Calculated properties

Q: What does PBEsol+DMFT give for magnesium vanadium bromide (MgVBr₆) in R3̄, rhombohedral (+3% biaxial strain in the (0001) plane, other dimensions held)?
A: The Sommerfeld parameter γ is 82.96 mJ/(mol K²).

Task: estimate the r2SCAN result for La2O2Se in P-3m1.
Answer: lattice vibrational entropy at 50 K 12.5 J/(mol K), lattice vibrational entropy at 100 K 45.5 J/(mol K), lattice vibrational entropy at 200 K 104.0 J/(mol K), lattice vibrational entropy at 298 K 146.5 J/(mol K), lattice vibrational entropy at 600 K 228.5 J/(mol K) and lattice vibrational entropy at 1000 K 291.0 J/(mol K)

Task: estimate the r2SCAN, harmonic result for Mg₆Pd₃Sn intermetallic in P4/mmm, tetragonal.
Answer: ω_upper/ω_lower of the lowest phonon gap (r2SCAN, 1 if none) 1.37, r2SCAN zero-point vibrational energy 31.4 meV atom⁻¹ and vibrational contribution to the entropy at 298 K using the r²SCAN functional 345 J/(mol K)

Q: What does r2SCAN give for Sm₂OSeF₂ in P6₃/m, hexagonal?
A: The lattice vibrational entropy at 50 K is 13.2 J/(mol K), the lattice vibrational entropy at 100 K is 48.0 J/(mol K), the lattice vibrational entropy at 200 K is 114.6 J/(mol K), the lattice vibrational entropy at 298 K is 164.4 J/(mol K), the lattice vibrational entropy at 600 K is 262.2 J/(mol K) and the lattice vibrational entropy at 1000 K is 337.2 J/(mol K).

Q: What does r2SCAN+rVV10 give for melt-quenched amorphous Ge₂₆As₁₅Se₅₉ (at.%) (remark: a learned potential made the glass)?
A: The phonon entropy Sph (T = 300 K) is 4.80 k_B per atom and the E_ZPE is 28.2 meV atom⁻¹.

Task: estimate the r2SCAN+rVV10 result for IrTe₂S₆ in C2/m, monoclinic.
Answer: E_above_hull 82 meV atom⁻¹, E_coh 3.56 eV/atom, electronic density of states at the Fermi level N(EF) 0.20 per eV per atom, unenhanced Sommerfeld coefficient γ 4.23 mJ/(mol K²), ρ_calc 5.18 g cm⁻³ and E_form (SOC) -0.100 eV/atom

Task: estimate the r2SCAN result for Zn₈Ga₂Al intermetallic in C2/m, monoclinic.
Answer: E_above_hull 47 meV atom⁻¹, E_coh 1.87 eV/atom, electronic density of states at the Fermi level N(EF) 0.24 per eV per atom, unenhanced Sommerfeld coefficient γ 6.2 mJ/(mol K²) and ρ_calc 6.72 g cm⁻³

Q: What does r2SCAN+rVV10 give for barium gadolinium cadmium sulfide (Ba₄Gd₂Cd₃S₁₀) in Cmc2₁, orthorhombic?
A: The lattice vibrational entropy at 50 K is 101 J/(mol K), the lattice vibrational entropy at 100 K is 266 J/(mol K), the lattice vibrational entropy at 200 K is 522 J/(mol K), the lattice vibrational entropy at 298 K is 695 J/(mol K), the lattice vibrational entropy at 600 K is 1016 J/(mol K) and the lattice vibrational entropy at 1000 K is 1256 J/(mol K).